First-principles data

With r2SCAN, we obtain for a neutral cobalt vacancy defect in CoVB3 in No. 63 (μ_Co at the Co-rich limit) a defect formation energy without geometry optimisation of 2.13 eV and a variation of the total magnetic moment of 0.0 μB.
With r2SCAN, we obtain for Y2S3O12 in No. 167 a self-trapped hole (STH) level above Ev of 2.69 eV and a STH binding energy of 1.061 eV.
With r2SCAN, we obtain for Ni4Co2Sc in No. 139 a free-carrier plasma energy without interband screening of 4.30 eV, a minimum unscreened plasma energy over polarizations of 4.20 eV, a localized surface plasmon resonance quality factor −ε1/ε2 at 633 nm of 0.20, a solar absorptivity of the opaque material of 34 % and a visible light transmission (VLT) through a 10 nm film of 18 %.
Calculations on ThAuLiTe3 in No. 63 with r²SCAN+rVV10 yield a mdh* of 1.8 m_e, a Nv at 300 K of 6.1e+19 cm⁻³ and an E(VB) − E(VB−1) of 0.28 eV.
Calculations on CoSb3 skutterudite with r²SCAN+rVV10 yield an energy of cohesion of 3.50 eV per atom.
With r²SCAN+rVV10 shifted to the HSE06 gap, we obtain for C22H15Cl2O6P in P1 a long-wavelength index of refraction of 1.76, an ε_inf of 3.11, an index of refraction at 589 nm of 1.81, a long-wavelength refractive-index anisotropy of 0.136, a birefringence at 589 nm of 0.148 and a νd of 23.
Calculations on CaScPt in P4/nmm with r2SCAN yield a g(EF) of 1.05 per eV per atom.
Calculations on stannite CdCu2GeTe4 with HSE06 yield a computed VBM–CBM gap of 0.75 eV.